{"compound": "RbBePaSe4", "space_group": "P21/m", "method": "r2SCAN+rVV10", "centre of gravity of the occupied Se 4p states with respect to the top of the valence band [eV]": -2.47}
{"compound": "chalcopyrite CuBSe₂", "method": "evGW0@PBEsol", "calculated energy band gap [eV]": 2.12}
{"compound": "CaYRh₂ intermetallic", "space_group": "P4/mmm", "method": "GGA-PBEsol", "lowest zone-center optical phonon frequency (negative if imaginary) [cm⁻¹]": 113.2, "phonon-limited basal-plane resistivity at 300 K [μΩ cm]": 4.180, "300 K lattice-scattering resistivity along c [μΩ cm]": 4.218, "λ_e-ph": 0.115, "mean free path of electrons at 300 K [nm]": 31.06}
{"compound": "La₄AgAl₃ intermetallic", "space_group": "P4/mmm", "method": "r²SCAN", "average QTAIM atomic volume of La [Å³]": 25.4, "average QTAIM atomic volume of Ag [Å³]": 29.7, "average QTAIM atomic volume of Al [Å³]": 29.9}
{"compound": "Co₃Sn₂ intermetallic", "space_group": "Pnma", "method": "r²SCAN", "logarithmic volume derivative of the magnetic moment": 1.20, "B [GPa]": 124}
{"compound": "Ti2RhSi2", "space_group": "C2/m", "method": "r²SCAN", "volume-specific absorption cross-section σ_abs/V of a small sphere in H₂O (400–700 nm) [μm²/μm³]": 15, "volume-specific absorption cross-section σ_abs/V of a small sphere in H₂O (700–1350 nm) [μm²/μm³]": 4.7}
{"compound": "MgAuGa intermetallic", "space_group": "F4̄3m", "method": "r²SCAN", "orbital-resolved DOS at E_F for Au 5d (eV⁻¹ per Au atom)": 0.078, "orbital-resolved DOS at E_F for Ga 4s (eV⁻¹ per Ga atom)": 0.073, "orbital-resolved DOS at E_F for Ga 4p (eV⁻¹ per Ga atom)": 0.72}
{"compound": "rhodium platinum boride (RhPt₃B₂)", "space_group": "C2/m", "method": "r²SCAN", "CIE 1976 lightness": 75, "CIELAB a*": 1, "colour coordinate b*": 3, "CIELAB chroma C*": 4}
{"compound": "CdHg₅Se₂Te₄", "space_group": "Cm", "system": "at p = 2 GPa", "method": "sX-LDA", "calculated energy band gap [eV]": 0.00}
{"compound": "zirconium nickel arsenide (ZrNi₂As₂)", "space_group": "P3̄m1", "method": "r²SCAN", "ρ_calc [g/cc]": 7.416, "average nearest-neighbour interatomic distance [Å]": 2.397, "unit-cell edge length a [Å]": 3.929, "unit cell dimension c [Å]": 6.003, "mean Zr-site bond distance (CN = 12) [Å]": 2.908}
{"compound": "Tb3Au3Sb4", "space_group": "I-43d", "method": "r²SCAN", "valence-band separation E_v1 − E_v2 [eV]": 0.00}
{"compound": "Ag4Ga4SeSTe6", "space_group": "Pm", "method": "r²SCAN", "average DOS within approximately ±0.4 eV of the Fermi level [states/eV per atom]": 0.407}
{"compound": "RhNiCuAl₃ intermetallic", "space_group": "Amm2", "method": "HSE06", "average DOS within approximately ±0.2 eV of the Fermi level [states/eV per atom]": 0.263}
{"compound": "magnesium cadmium selenide (Mg₂CdSe₃)", "space_group": "Cc", "system": "selenium on the cadmium site", "method": "HSE06", "remark": "further charges may be stable", "(+/2+) defect level above the top of the valence band [eV]": 0.35, "(+/2+) defect level below the bottom of the conduction band [eV]": 2.53, "(0/+) defect level above the top of the valence band [eV]": 0.79, "(0/+) defect level below the bottom of the conduction band [eV]": 2.10, "(2-/0) defect level above the top of the valence band [eV]": 2.22, "(2-/0) defect level below the bottom of the conduction band [eV]": 0.67}
{"compound": "CdMgO2", "space_group": "P63/mmc", "method": "r2SCANh", "calculated energy band gap [eV]": 0.54}
{"compound": "Pt₂SbS₄", "space_group": "I4₁/a", "method": "r²SCAN", "centroid of the occupied S 3p PDOS (E_F = 0) [eV]": -3.85}